Calculated properties

compound & symmetry & case & theory & κ_L [W/(m·K)] & lattice thermal conductivity κ_l in the absence of isotopic disorder [W/(m·K)] & lattice thermal conductivity including grain-boundary scattering (100 nm grains) [W/(m·K)] & lattice thermal diffusivity [mm²/s] & heat capacity at constant volume (C_v) [MJ/(m³ K)] & specific-heat-weighted anharmonic phonon linewidth in percent of frequency \\
\hline
magnesium tetraphosphide & P2₁/c & at 600 K & DFT (r2SCAN) & 3.6 & 3.6 & 2.7 & 1.8 & 2.00 & 2.6 \\